First-principles data

Formula	Symmetry	Theory	Remark	Result
Cs₂CdGe₃Se₈	P2₁2₁2₁, orthorhombic	DFT (PBEsol)	-	conventional cell volume (Z = 4) 1730 Å³
MgZnO₂	Cm, monoclinic	DFT (r2SCAN)	-	conventional cell volume (24 atoms) 283.8 Å³
Fe₂CoMn₃	P2/m, monoclinic	optPBE-vdW	not the ground state; doubtful	conventional cell volume (6 atoms) 63.06 Å³; volume per atom 10.51 Å³
K2HgGeS4	I-42m	r²SCAN+rVV10	-	conventional cell volume (Z = 2) 386.4 Å³; volume per atom 24.15 Å³